Calculated properties

We ran r2SCAN+rVV10 on Tl$_3$Rb$_3$GeI$_8$ [R$\bar{3}$m, No. 166] and found that its field gradient Vzz (Rb) is 2.20 ×10²¹ V/m², its field gradient's asymmetry (Rb) is 0.56, its quadrupole coupling size (Rb) is 7.12 MHz, its highest NQR line (Rb) is 3.74 MHz, its field gradient Vzz (Tl) is 4.55 ×10²¹ V/m² and its field gradient's asymmetry (Tl) is 0.92.
When Sn$_5$Sb [P6/mmm, No. 191] is calculated with r2SCAN, the field gradient Vzz (Sb) is -11.2 ×10²¹ V/m², the field gradient's asymmetry (Sb) is 0.00, the quadrupole coupling size (Sb) is 146 MHz and the highest NQR line (Sb) is 43.9 MHz.
When Mn$_3$Tl$_2$S$_6$ [C2/m, No. 12] is calculated with r2SCAN, the field gradient Vzz (Tl) is -11.4 ×10²¹ V/m² and the field gradient's asymmetry (Tl) is 0.07.
We ran r2SCAN on Mg$_6$Y$_2$Ca [P6/mmm, No. 191] and found that its field gradient Vzz (Mg) is 1.34 ×10²¹ V/m², its field gradient's asymmetry (Mg) is 0.63, its quadrupole coupling size (Mg) is 6.46 MHz and its highest NQR line (Mg) is 1.81 MHz.
We ran r2SCAN on Li4TiIrO6 [C2] and found that its field gradient Vzz (Ti) is 2.04 ×10²¹ V/m², its field gradient's asymmetry (Ti) is 0.37, its quadrupole coupling size (Ti) is 12.2 MHz and its highest NQR line (Ti) is 2.57 MHz.
We ran r2SCAN on Li2CuHgF8 [C2/m] and found that its field gradient Vzz (Li) is -0.076 ×10²¹ V/m², its quadrupole coupling size (Li) is 0.073 MHz, its highest NQR line (Li) is 0.040 MHz and its field gradient's asymmetry (Cu) is 0.04.
We ran r2SCAN+U on SnNiF$_4$ [P$\bar{1}$, No. 2] and found that its field gradient Vzz (Sn) is -18.5 ×10²¹ V/m² and its field gradient's asymmetry (Sn) is 0.27.
We ran r2SCAN+rVV10 on MnKP [P4/nmm, No. 129] and found that its field gradient Vzz (K) is -0.085 ×10²¹ V/m², its field gradient's asymmetry (K) is 0.00, its quadrupole coupling size (K) is 0.124 MHz, its highest NQR line (K) is 0.062 MHz, its field gradient Vzz (Mn) is 2.82 ×10²¹ V/m² and its field gradient's asymmetry (Mn) is 0.00.
We ran r2SCAN on Pt$_{12}$Y$_2$Si$_7$ [P$\bar{3}$, No. 147] and found that its field gradient Vzz (Y) is -4.15 ×10²¹ V/m² and its field gradient's asymmetry (Y) is 0.00.
We ran r2SCAN on Zn$_4$Cu$_2$Sr$_9$O$_{14}$ [C2/m, No. 12] and found that its field gradient Vzz (Cu) is -10.6 ×10²¹ V/m², its field gradient's asymmetry (Cu) is 0.07, its quadrupole coupling size (Cu) is 56.6 MHz and its highest NQR line (Cu) is 28.3 MHz.
We ran r2SCAN on BiRb$_3$O$_3$ [P2$_1$3, No. 198] and found that its field gradient Vzz (Bi) is -47.1 ×10²¹ V/m², its field gradient's asymmetry (Bi) is 0.00, its quadrupole coupling size (Bi) is 481 MHz, its highest NQR line (Bi) is 80.1 MHz, its field gradient Vzz (O) is 8.56 ×10²¹ V/m² and its field gradient's asymmetry (O) is 0.14.
We ran r2SCAN on CuIr$_2$MgSc$_4$ [R$\bar{3}$m, No. 166] and found that its field gradient Vzz (Mg) is -0.37 ×10²¹ V/m², its field gradient's asymmetry (Mg) is 0.00, its quadrupole coupling size (Mg) is 1.78 MHz, its highest NQR line (Mg) is 0.533 MHz, its field gradient Vzz (Cu) is 0.57 ×10²¹ V/m² and its field gradient's asymmetry (Cu) is 0.00.
We ran r2SCAN on La7Zn3N2 [Cmmm] and found that its field gradient Vzz (N) is -0.68 ×10²¹ V/m², its field gradient's asymmetry (N) is 0.56, its quadrupole coupling size (N) is 0.335 MHz and its highest NQR line (N) is 0.298 MHz.
When AgIrCa$_2$C [P4/mmm, No. 123] is calculated with r2SCAN, the field gradient Vzz (Ca) is -5.41 ×10²¹ V/m², the field gradient's asymmetry (Ca) is 0.40, the quadrupole coupling size (Ca) is 5.33 MHz, the highest NQR line (Ca) is 1.12 MHz, the field gradient Vzz (C) is -5.48 ×10²¹ V/m² and the field gradient's asymmetry (C) is 0.00.
We ran r2SCAN+rVV10 on La$_6$As$_4$P [Cmcm, No. 63] and found that its field gradient Vzz (P) is 2.88 ×10²¹ V/m² and its field gradient's asymmetry (P) is 0.34.
When Co$_9$MnNb$_2$ [P4/mmm, No. 123] is calculated with r2SCAN, the field gradient Vzz (Nb) is -0.97 ×10²¹ V/m², the field gradient's asymmetry (Nb) is 0.00, the quadrupole coupling size (Nb) is 7.47 MHz, the highest NQR line (Nb) is 1.25 MHz, the field gradient Vzz (Mn) is 0.64 ×10²¹ V/m² and the field gradient's asymmetry (Mn) is 0.00.
When Fe$_8$ZrMg$_3$ [R3m, No. 160] is calculated with r2SCAN, the field gradient Vzz (Zr) is -0.40 ×10²¹ V/m², the field gradient's asymmetry (Zr) is 0.00, the quadrupole coupling size (Zr) is 1.70 MHz and the highest NQR line (Zr) is 0.510 MHz.
We ran r2SCAN+rVV10 on Tl3KRb4Br8 [R-3m] and found that its field gradient Vzz (K) is 0.26 ×10²¹ V/m², its field gradient's asymmetry (K) is 0.00, its quadrupole coupling size (K) is 0.386 MHz, its highest NQR line (K) is 0.193 MHz, its field gradient Vzz (Tl) is 1.03 ×10²¹ V/m² and its field gradient's asymmetry (Tl) is 0.65.
We ran r2SCAN+rVV10 on SnSbF$_5$ [Pbcm, No. 57] and found that its field gradient Vzz (Sn) is -16.9 ×10²¹ V/m², its field gradient's asymmetry (Sn) is 0.07, its field gradient Vzz (Sb) is -33.8 ×10²¹ V/m², its field gradient's asymmetry (Sb) is 0.04, its quadrupole coupling size (Sb) is 443 MHz and its highest NQR line (Sb) is 133 MHz.
When NiThSiH [P3m1, No. 156] is calculated with r2SCAN, the field gradient Vzz (Th) is 0.08 ×10²¹ V/m², the field gradient's asymmetry (Th) is 0.00, the quadrupole coupling size (Th) is 5.69 MHz, the highest NQR line (Th) is 1.71 MHz, the field gradient Vzz (Ni) is 2.58 ×10²¹ V/m² and the field gradient's asymmetry (Ni) is 0.00.
When Pt$_3$YLa$_2$Ge$_4$ [P$\bar{4}$m2, No. 115] is calculated with r2SCAN, the field gradient Vzz (La) is 7.25 ×10²¹ V/m², the field gradient's asymmetry (La) is 0.47, the quadrupole coupling size (La) is 36.1 MHz, the highest NQR line (La) is 7.56 MHz, the field gradient Vzz (Y) is 0.77 ×10²¹ V/m² and the field gradient's asymmetry (Y) is 0.00.
When ZnPd$_2$Hf$_3$ [P4mm, No. 99] is calculated with r2SCAN, the field gradient Vzz (Zn) is 0.16 ×10²¹ V/m², the field gradient's asymmetry (Zn) is 0.00, the quadrupole coupling size (Zn) is 0.473 MHz and the highest NQR line (Zn) is 0.142 MHz.
We ran r2SCAN on TiCuAgS$_3$ [P2$_1$/m, No. 11] and found that its field gradient Vzz (Ti) is -2.41 ×10²¹ V/m², its field gradient's asymmetry (Ti) is 0.54, its quadrupole coupling size (Ti) is 14.4 MHz and its highest NQR line (Ti) is 2.99 MHz.
We ran r2SCAN on Rh$_4$La$_2$GeSi$_3$ [P$\bar{4}$m2, No. 115] and found that its field gradient Vzz (La) is 5.51 ×10²¹ V/m², its field gradient's asymmetry (La) is 0.19, its quadrupole coupling size (La) is 27.4 MHz, its highest NQR line (La) is 5.86 MHz, its field gradient Vzz (Ge) is -8.34 ×10²¹ V/m² and its field gradient's asymmetry (Ge) is 0.00.